Computed values

At the DFT (r2SCAN) level, Ti2Sn in No. 194 (T/K = 600) shows a median speed (heat carriers along the best direction) of 2.8 km/s and a median lifetime (heat carriers along the best direction) of 2.8 ps.

At the WC level, MgPbCdSnTe4 in No. 10 (remark: doubtful: it includes the strain energy of another functional's geometry) shows a formation energy of -0.4 eV per atom.